Computed values

According to EAM (force field), rhombohedral Ti3W3Al2 [R32] has a volume of 17.4 Å³/atom.
According to r²SCAN, Li4Au2InSn [R3m] has a least plasma energy over polarisations of 6.16 eV, a share of sunlight that a flat surface absorbs of 24 %, a plasmonic quality −ε1/ε2 at 633 nm of 3.59, a reflectance at 633 nm of 86 %, a transmittance of daylight through a film 10 nm thick of 69 % and a contrast of the reflectance between polarisations at 633 nm of 2 points.